At the PBE+U level, Gd2FeGa7 [P4mm] shows a unit cell volume of 191.6 Å³ and a number of atoms in the cell of 10.

According to r²SCAN, HfZr2Ni [P4/mmm] has a unit cell volume of 77.29 Å³ and a number of formula units Z of 1.

According to PET-MAD-S 1.6 (machine-learned potential), hexagonal Hf3Zr3RuSb2 (hafnium zirconium ruthenium antimonide) [P-62m] has a unit cell volume (Z = 1) of 192.7 Å³ and a volume per atom of 21.41 Å³.

At the r²SCAN level, monoclinic Ga4Al2AsSb5 [Cm] shows a unit cell volume (Z = 2) of 673.4 Å³.